According to DFT (r2SCAN), Ca1 Rh3 Si2 (space group P6/mmm) has a free-carrier plasma frequency of 5.52 eV, a square root of the mean-square Fermi velocity of 7.68 ×10⁵ m/s, a λ × ρ0 of 13.2 ×10⁻¹⁶ Ω m², a ħω_p,min of 3.20 eV, a largest principal value of ωp of 8.42 eV and a resistivity × MFP along the best axis of 6.05 ×10⁻¹⁶ Ω m².
At the DFT (r2SCAN) level, Sc2ZrRu3 (space group P4/mmm) shows a free-carrier plasma frequency of 6.31 eV, a square root of the mean-square Fermi velocity of 7.32 ×10⁵ m/s, a λ × ρ0 of 9.50 ×10⁻¹⁶ Ω m², a ħω_p,min of 6.21 eV, a largest principal value of ωp of 6.36 eV and a resistivity × MFP along the best axis of 9.42 ×10⁻¹⁶ Ω m².
At the DFT (r2SCAN) level, Hf2 Sc3 Zn3 (space group Immm) shows a free-carrier plasma frequency of 3.07 eV, a square root of the mean-square Fermi velocity of 3.49 ×10⁵ m/s, a λ × ρ0 of 19.3 ×10⁻¹⁶ Ω m², a ħω_p,min of 2.16 eV, a largest principal value of ωp of 3.91 eV and a resistivity × MFP along the best axis of 12.6 ×10⁻¹⁶ Ω m².
At the DFT (r2SCAN) level, Hf1 Rh2 Zr1 (space group Cmcm) shows a free-carrier plasma frequency of 3.90 eV, a square root of the mean-square Fermi velocity of 5.31 ×10⁵ m/s, a λ × ρ0 of 17.8 ×10⁻¹⁶ Ω m², a ħω_p,min of 2.33 eV, a largest principal value of ωp of 5.21 eV and a resistivity × MFP along the best axis of 10.2 ×10⁻¹⁶ Ω m².